Simulation summary

Crystal; Space group; Case; Functional; Result
SrAuSi3; I4mm; -; GGA-PBEsol; "density of states N(E) averaged over approximately EF ± 0.2 eV 0.250 states/eV per atom; Drude ħω_p (rms average over x, y and z) 5.049 eV; intraband plasma frequency ωp (E ∥ ab) 5.902 eV; mean ρ0 × λ over crystal directions 18.35 10⁻¹⁶ Ω m²; ab-plane ρ × λ 13.83 10⁻¹⁶ Ω m²; ρλ product along [001] 52.97 10⁻¹⁶ Ω m²"
Pt-Fe-Ni compound PtFe4Ni3; C2, #5; +3% uniaxial strain along [100]; HSE; "density of states N(E) averaged over approximately EF ± 0.2 eV 0.296 states/eV per atom; spin polarization near the Fermi level -32.11 %; maximum site-projected spin moment 3.315 μ_B"